When MnS (manganese sulfide) (Fm-3m) is calculated with HSE06 hybrid DFT (remark: not the ground state), the total magnetic moment is 4.96 μB per formula unit.

When the potassium copper sulfide KCu5S3 (Pmma) is calculated with r2SCAN meta-GGA, the total magnetic moment is 0.00 μB per formula unit.

We ran r2SCAN meta-GGA on paramontroseite vanadium dioxide and found that its total magnetic moment is 1.00 μB per formula unit.

When Co2Ni (Cm) is calculated with vdW-DF-cx (remark: another spin order may be lower), the total magnetic moment is 3.88 μB per formula unit.